Computed values

Formula & Space group & Functional & Result \\
\hline
Mg3GeTe4 & I-42m & r2SCAN+rVV10 & electron DOS effective mass 0.64 m₀; electron effective density of states (Nc) at room temperature 1.3e+19 per cm³; energy difference between the first and second conduction bands 0.33 eV; hole effective mass 0.85 m₀; DOS effective mass m*$_{DOS}$ (holes) 2.7 m₀; effective valence band density of states (300 K) 1.1e+20 per cm³ \\
tetragonal CoMnFeO$_4$ & P4$_1$22, #91 & r2SCAN+U & electron DOS effective mass 1.4 m₀; electron effective density of states (Nc) at room temperature 4.2e+19 per cm³; energy separation to the next conduction band of the same spin 0.00 eV; opposite-spin CB edge relative to the overall CB minimum 0.27 eV; hole effective mass 1.7 m₀; DOS effective mass m*$_{DOS}$ (holes) 1.2 m₀ \\
monoclinic C$_{10}$H$_{21}$NO$_7$ & P2$_1$, #4 & r2SCAN+rVV10 & electron DOS effective mass 9.7 m₀; electron effective density of states (Nc) at room temperature 7.6e+20 per cm³; energy difference between the first and second conduction bands 0.00 eV; hole effective mass 6.3 m₀; DOS effective mass m*$_{DOS}$ (holes) 7.2 m₀; effective valence band density of states (300 K) 4.9e+20 per cm³ \\
monoclinic C$_{17}$H$_{19}$ClN$_2$O$_3$ & C2, #5 & r2SCAN+rVV10 & electron DOS effective mass 8.7 m₀; electron effective density of states (Nc) at room temperature 6.4e+20 per cm³; energy difference between the first and second conduction bands 0.49 eV; hole effective mass 12 m₀; DOS effective mass m*$_{DOS}$ (holes) 12 m₀; effective valence band density of states (300 K) 1.1e+21 per cm³ \\
NiSnF6·6H2O & R-3 & r2SCAN+U+rVV10 & electron DOS effective mass 0.61 m₀; electron effective density of states (Nc) at room temperature 1.2e+19 per cm³; energy separation to the next conduction band of the same spin 1.15 eV; opposite-spin CB edge relative to the overall CB minimum 0.01 eV; hole effective mass 9.0 m₀; DOS effective mass m*$_{DOS}$ (holes) 11 m₀ \\
orthorhombic Lu$_2$PoS$_2$ & Immm, #71 & r2SCAN+rVV10 & electron DOS effective mass 1.0 m₀; electron effective density of states (Nc) at room temperature 2.6e+19 per cm³; energy difference between the first and second conduction bands 0.55 eV; hole effective mass 0.31 m₀; DOS effective mass m*$_{DOS}$ (holes) 0.49 m₀; effective valence band density of states (300 K) 8.6e+18 per cm³ \\
trigonal Rb$_3$BaZn$_2$F$_9$ & P$\bar{3}$m1, #164 & r²SCAN & electron DOS effective mass 0.51 m₀; electron effective density of states (Nc) at room temperature 9.1e+18 per cm³; energy difference between the first and second conduction bands 1.73 eV; hole effective mass 1.9 m₀; DOS effective mass m*$_{DOS}$ (holes) 3.2 m₀; effective valence band density of states (300 K) 1.4e+20 per cm³ \\
triclinic Ag$_2$C$_2$O$_5$ & P1, #1 & r²SCAN & electron DOS effective mass 0.63 m₀; electron effective density of states (Nc) at room temperature 1.3e+19 per cm³; energy difference between the first and second conduction bands 2.19 eV; hole effective mass 3.1 m₀; DOS effective mass m*$_{DOS}$ (holes) 5.5 m₀; effective valence band density of states (300 K) 3.2e+20 per cm³ \\
trigonal SrMn$_2$F$_6$ & P$\bar{3}$1m, #162 & r2SCAN+U & electron DOS effective mass 0.34 m₀; electron effective density of states (Nc) at room temperature 5e+18 per cm³; energy separation to the next conduction band of the same spin 3.58 eV; opposite-spin CB edge relative to the overall CB minimum 0.69 eV; hole effective mass 8.8 m₀; DOS effective mass m*$_{DOS}$ (holes) 8.3 m₀ \\
monoclinic Ca$_5$MgTe$_6$ & C2/m, #12 & r2SCAN+rVV10 & electron DOS effective mass 0.95 m₀; electron effective density of states (Nc) at room temperature 2.3e+19 per cm³; energy difference between the first and second conduction bands 0.53 eV; hole effective mass 0.64 m₀; DOS effective mass m*$_{DOS}$ (holes) 1.0 m₀; effective valence band density of states (300 K) 2.5e+19 per cm³ \\
rhombohedral Sm(HCO$_2$)$_3$ & R3m, #160 & r²SCAN & electron DOS effective mass 2.1 m₀; electron effective density of states (Nc) at room temperature 7.5e+19 per cm³; energy difference between the first and second conduction bands 0.00 eV; hole effective mass 2.2 m₀; DOS effective mass m*$_{DOS}$ (holes) 15 m₀; effective valence band density of states (300 K) 1.5e+21 per cm³ \\
orthorhombic Be(NH$_3$)$_4$Cl$_2$ & Pna2$_1$, #33 & r2SCAN+rVV10 & electron DOS effective mass 0.46 m₀; electron effective density of states (Nc) at room temperature 7.8e+18 per cm³; energy difference between the first and second conduction bands 1.24 eV; hole effective mass 18 m₀; DOS effective mass m*$_{DOS}$ (holes) 16 m₀; effective valence band density of states (300 K) 1.7e+21 per cm³ \\
rhombohedral FrMnF$_3$ & R$\bar{3}$m, #166 & r2SCAN+U & electron DOS effective mass 0.40 m₀; electron effective density of states (Nc) at room temperature 6.5e+18 per cm³; energy separation to the next conduction band of the same spin 0.67 eV; DOS effective mass m*$_{DOS}$ (holes) 33 m₀; effective valence band density of states (300 K) 4.7e+21 per cm³; energy offset ΔE to the next same-spin valence band 0.00 eV \\
CsCeHgS3 & Cmcm & r2SCAN+rVV10 & electron DOS effective mass 0.40 m₀; electron effective density of states (Nc) at room temperature 6.4e+18 per cm³; energy separation to the next conduction band of the same spin 0.44 eV; DOS effective mass m*$_{DOS}$ (holes) 22 m₀; effective valence band density of states (300 K) 2.6e+21 per cm³; energy offset ΔE to the next same-spin valence band 1.80 eV \\
monoclinic K$_2$TiH$_2$F$_8$ & P2$_1$/c, #14 & r²SCAN & electron DOS effective mass 47 m₀; electron effective density of states (Nc) at room temperature 8.2e+21 per cm³; energy difference between the first and second conduction bands 0.00 eV; DOS effective mass m*$_{DOS}$ (holes) 31 m₀; effective valence band density of states (300 K) 4.4e+21 per cm³; energy offset between the first and second valence bands 0.00 eV \\
monoclinic Rb$_3$CeAc$_2$O$_6$ & C2/m, #12 & r2SCAN+U & electron DOS effective mass 0.67 m₀; electron effective density of states (Nc) at room temperature 1.4e+19 per cm³; energy separation to the next conduction band of the same spin 0.72 eV; opposite-spin CB edge relative to the overall CB minimum 0.02 eV; DOS effective mass m*$_{DOS}$ (holes) 19 m₀; effective valence band density of states (300 K) 2e+21 per cm³ \\
KAgFe2Br8 & P-3 & r2SCAN+U+rVV10 & electron DOS effective mass 13 m₀; electron effective density of states (Nc) at room temperature 1.2e+21 per cm³; energy separation to the next conduction band of the same spin 0.00 eV; hole effective mass 4.9 m₀; DOS effective mass m*$_{DOS}$ (holes) 5.7 m₀; effective valence band density of states (300 K) 3.4e+20 per cm³ \\
monoclinic CaWO$_4$ & P2/c, #13 & r²SCAN & electron DOS effective mass 6.6 m₀; electron effective density of states (Nc) at room temperature 4.3e+20 per cm³; energy difference between the first and second conduction bands 0.30 eV; hole effective mass 4.0 m₀; DOS effective mass m*$_{DOS}$ (holes) 4.5 m₀; effective valence band density of states (300 K) 2.4e+20 per cm³ \\
monoclinic Pb$_3$Ga$_{10}$GeO$_{20}$ & C2/m, #12 & r²SCAN & electron DOS effective mass 0.80 m₀; electron effective density of states (Nc) at room temperature 1.8e+19 per cm³; energy difference between the first and second conduction bands 0.65 eV; hole effective mass 4.5 m₀; DOS effective mass m*$_{DOS}$ (holes) 8.2 m₀; effective valence band density of states (300 K) 5.9e+20 per cm³ \\
triclinic C$_{20}$H$_{15}$ClN$_2$O & P$\bar{1}$, #2 & r2SCAN+rVV10 & electron DOS effective mass 5.8 m₀; electron effective density of states (Nc) at room temperature 3.5e+20 per cm³; energy difference between the first and second conduction bands 0.16 eV; hole effective mass 2.2 m₀; DOS effective mass m*$_{DOS}$ (holes) 2.8 m₀; effective valence band density of states (300 K) 1.2e+20 per cm³ \\
triclinic C$_{14}$H$_{12}$O$_3$ & P$\bar{1}$, #2 & r2SCAN+rVV10 & electron DOS effective mass 4.4 m₀; electron effective density of states (Nc) at room temperature 2.3e+20 per cm³; energy difference between the first and second conduction bands 0.23 eV; hole effective mass 14 m₀; DOS effective mass m*$_{DOS}$ (holes) 9.4 m₀; effective valence band density of states (300 K) 7.2e+20 per cm³ \\
Rb2TbYS4 & P2/m & r2SCAN+rVV10 & electron DOS effective mass 1.3 m₀; electron effective density of states (Nc) at room temperature 3.5e+19 per cm³; energy difference between the first and second conduction bands 0.00 eV; hole effective mass 0.90 m₀; DOS effective mass m*$_{DOS}$ (holes) 1.8 m₀; effective valence band density of states (300 K) 6e+19 per cm³ \\
monoclinic CsInCl$_2$ & C2/m, #12 & r2SCAN+rVV10 & electron DOS effective mass 2.1 m₀; electron effective density of states (Nc) at room temperature 7.4e+19 per cm³; energy difference between the first and second conduction bands 0.34 eV; hole effective mass 1.4 m₀; DOS effective mass m*$_{DOS}$ (holes) 2.3 m₀; effective valence band density of states (300 K) 9e+19 per cm³ \\
Tl2Ag2PdO6 & C2/m & r²SCAN & electron DOS effective mass 0.53 m₀; electron effective density of states (Nc) at room temperature 9.6e+18 per cm³; energy difference between the first and second conduction bands 1.35 eV; hole effective mass 2.3 m₀; DOS effective mass m*$_{DOS}$ (holes) 3.7 m₀; effective valence band density of states (300 K) 1.8e+20 per cm³ \\
rhombohedral Sb$_2$TeS$_2$ & R$\bar{3}$m, #166 & r2SCAN+rVV10 & electron DOS effective mass 0.66 m₀; electron effective density of states (Nc) at room temperature 1.3e+19 per cm³; energy difference between the first and second conduction bands 0.57 eV; hole effective mass 0.53 m₀; DOS effective mass m*$_{DOS}$ (holes) 2.0 m₀; effective valence band density of states (300 K) 6.9e+19 per cm³ \\
RbBiTe2 & R-3m & r2SCAN+rVV10 & electron DOS effective mass 0.27 m₀; electron effective density of states (Nc) at room temperature 3.4e+18 per cm³; energy difference between the first and second conduction bands 0.76 eV; hole effective mass 1.3 m₀; DOS effective mass m*$_{DOS}$ (holes) 7.0 m₀; effective valence band density of states (300 K) 4.6e+20 per cm³ \\
orthorhombic SrPdO$_3$ & C222$_1$, #20 & r²SCAN & electron DOS effective mass 2.6 m₀; electron effective density of states (Nc) at room temperature 1.1e+20 per cm³; energy difference between the first and second conduction bands 0.03 eV; hole effective mass 5.6 m₀; DOS effective mass m*$_{DOS}$ (holes) 9.4 m₀; effective valence band density of states (300 K) 7.3e+20 per cm³ \\
orthorhombic ScAlN$_2$ & Pmc2$_1$, #26 & r²SCAN & electron DOS effective mass 2.8 m₀; electron effective density of states (Nc) at room temperature 1.2e+20 per cm³; energy difference between the first and second conduction bands 0.14 eV; hole effective mass 1.3 m₀; DOS effective mass m*$_{DOS}$ (holes) 1.5 m₀; effective valence band density of states (300 K) 4.5e+19 per cm³ \\
La3Al2CrO9 & P-3m1 & r2SCAN+U & electron DOS effective mass 0.94 m₀; electron effective density of states (Nc) at room temperature 2.3e+19 per cm³; energy separation to the next conduction band of the same spin 0.00 eV; hole effective mass 5.9 m₀; DOS effective mass m*$_{DOS}$ (holes) 11 m₀; effective valence band density of states (300 K) 9.4e+20 per cm³ \\
rhombohedral NaYZn(SO$_4$)$_3$ & R3c, #161 & r²SCAN & electron DOS effective mass 0.55 m₀; electron effective density of states (Nc) at room temperature 1e+19 per cm³; energy difference between the first and second conduction bands 1.06 eV; hole effective mass 3.6 m₀; DOS effective mass m*$_{DOS}$ (holes) 4.2 m₀; effective valence band density of states (300 K) 2.2e+20 per cm³ \\
triclinic Cr(NH$_3$)$_2$HP$_2$O$_7$·3H$_2$O & P$\bar{1}$, #2 & r2SCAN+U+rVV10 & electron DOS effective mass 17 m₀; electron effective density of states (Nc) at room temperature 1.7e+21 per cm³; energy separation to the next conduction band of the same spin 0.18 eV; DOS effective mass m*$_{DOS}$ (holes) 23 m₀; effective valence band density of states (300 K) 2.8e+21 per cm³; energy offset ΔE to the next same-spin valence band 0.07 eV \\
orthorhombic Ba$_2$ZnAsP & Pmmn, #59 & r2SCAN+rVV10 & electron DOS effective mass 0.98 m₀; electron effective density of states (Nc) at room temperature 2.4e+19 per cm³; energy difference between the first and second conduction bands 0.00 eV; hole effective mass 0.38 m₀; DOS effective mass m*$_{DOS}$ (holes) 0.96 m₀; effective valence band density of states (300 K) 2.3e+19 per cm³ \\